First-principles data

Sn2Pb2Mn6ZrP2 in P6/mmm, No. 191 by DFT-r2SCAN -> E_f -0.09 eV/atom
zinc oxide (ZnO) in F-43m, No. 216, -1% isotropic strain within the (001) plane by DFT-PBEsol -> mass per unit volume 5.763 g/cm³, nearest-neighbor distance averaged over all atoms 1.968 Å, shortest bond length from O to its first coordination sphere 1.968 Å, longest center-to-vertex distance in the O coordination polyhedron 1.968 Å, out-of-plane strain ε⊥ for the (001) orientation 1.538 %; vs experiment: unstrained ZnO (P63mc): density = 5.6 g/cm³ (pigment)
Ni3Th3Sb4 in I-43d, No. 220 by r2SCAN+rVV10 -> computed min. direct gap 1.02 eV
Cs3Cd2Cl7 in I4/mmm by DFT-PBE -> mean atomic volume 33.1 Å^3/atom
orthorhombic perovskite calcium titanate by DFT-r2SCAN -> compression modulus 191 GPa; vs experiment: bulk modulus = 176 GPa
Pd2MgLu in Fm-3m, No. 225 by DFT-PBEsol -> mean atomic volume 17.7 Å^3/atom
CdCu2O4 in P2/c, No. 13 by r2SCAN+rVV10 -> E_f -0.80 eV/atom
Al2Ba in P6/mmm, No. 191 by DFT-r2SCAN -> mass per unit volume 3.34 g/cm³, cohesive energy 3.34 eV/atom, DOS at EF 0.605 per eV per atom
MnRuRhP in P4/nmm by DFT-r2SCAN -> mass per unit volume 9.23 g/cm³, cohesive energy 4.98 eV/atom, DOS at EF 0.26 per eV per atom
CrMg2SrN4 in I-42m, No. 121 by DFT-r2SCAN -> mass per unit volume 3.92 g/cm³, decomposition energy ΔEd (compound minus competing phases) 69 meV per atom, cohesive energy 4.36 eV/atom
Sc8C3N2H4Cl2 in P2/m, No. 10, ISPIN = 1 by r2SCAN+rVV10 -> computed band gap 0.00 eV
CdIr4NaGe4 in P4/mmm, No. 123 by DFT-r2SCAN -> mass per unit volume 11.31 g/cm³, cohesive energy 4.89 eV/atom, DOS at EF 0.37 per eV per atom